Computed values

compound & space group & case & functional & remark & result \\
\hline
CaIr$_{4}$Ge$_{6}$ & I$\bar{4}$2m, No. 121 & - & r2SCAN & - & energy above hull (E$_{hull}$) 0.0 meV atom⁻¹; cohesive energy 5.39 eV/atom; total DOS at the Fermi energy 0.15 per eV per atom; Sommerfeld constant without mass enhancement 4.0 mJ/(mol K²); ρ 10.58 g/cc; SOC-corrected formation energy -0.476 eV/atom \\
Pd$_{2}$AuIn & P4/mmm, No. 123 & - & PBEsol+DMFT & - & coefficient of the T-linear term in the electronic heat capacity 1.712 mJ/(mol K²) \\
Cs3Ce2ThS6 & C2/m & - & r²SCAN+rVV10 & - & energy above hull (E$_{hull}$) 12 meV atom⁻¹; cohesive energy 5.06 eV/atom; total DOS at the Fermi energy 0.59 per eV per atom; Sommerfeld constant without mass enhancement 16.7 mJ/(mol K²); ρ 4.92 g/cc; SOC-corrected formation energy -2.070 eV/atom \\
Y6NiPd2 & P21/c & - & r2SCAN & - & energy above hull (E$_{hull}$) 50 meV atom⁻¹; cohesive energy 4.63 eV/atom; total DOS at the Fermi energy 0.89 per eV per atom; Sommerfeld constant without mass enhancement 18.99 mJ/(mol K²); ρ 5.62 g/cc \\
SrLaPd2P2 & P-3m1 & - & r2SCAN & - & energy above hull (E$_{hull}$) 0.0 meV atom⁻¹; cohesive energy 4.75 eV/atom; total DOS at the Fermi energy 0.23 per eV per atom; Sommerfeld constant without mass enhancement 3.24 mJ/(mol K²); ρ 6.43 g/cc \\
SrPdSn$_{2}$ & R$\bar{3}$m, No. 166 & - & r2SCAN & - & energy above hull (E$_{hull}$) 22 meV atom⁻¹; cohesive energy 3.80 eV/atom; total DOS at the Fermi energy 0.30 per eV per atom; Sommerfeld constant without mass enhancement 2.80 mJ/(mol K²); ρ 6.73 g/cc; SOC-corrected formation energy -0.691 eV/atom \\
orthorhombic NaTaO3 & Pnma & element: Na & r²SCAN, harmonic & - & first phonon band gap edge ratio from r2SCAN (upper/lower, 1 when there is no gap) 1.09; r2SCAN ZPE 60.6 meV atom⁻¹; vibrational entropy S$_{vib}$ at 298 K (r2SCAN) 110.0 J/(mol K); average vibrational frequency of Na (r2SCAN) 176 cm⁻¹; Na-sublattice mean force constant at the r2SCAN level 46 N/m; 1D u$_{rms}$(Na) at 0 K (r2SCAN) 0.0674 Å \\
gallium zinc oxide glass (Ga$_{0.65}$Zn$_{0.35}$O$_{1.325}$) & - & - & r²SCAN+rVV10 & a learned potential made the glass & vibrational entropy at 300 K 2.49 k_B per atom; ZPE 67.1 meV atom⁻¹ \\
Ti4C5 & I4/m & - & PBEsol+DMFT & - & coefficient of the T-linear term in the electronic heat capacity 7.974 mJ/(mol K²) \\
Ag$_{6}$NiRh$_{2}$Au$_{3}$ & Cmmm, No. 65 & - & PBEsol+DMFT & - & coefficient of the T-linear term in the electronic heat capacity 30.66 mJ/(mol K²) \\
WRhAl$_{2}$ & Cmmm, No. 65 & - & PBEsol+DMFT & - & coefficient of the T-linear term in the electronic heat capacity 4.240 mJ/(mol K²) \\
La$_{2}$Pd$_{4}$Ga$_{3}$Si & P$\bar{4}$m2, No. 115 & - & r2SCAN & - & energy above hull (E$_{hull}$) 23 meV atom⁻¹; cohesive energy 4.62 eV/atom; total DOS at the Fermi energy 0.57 per eV per atom; Sommerfeld constant without mass enhancement 13.4 mJ/(mol K²); ρ 8.08 g/cc \\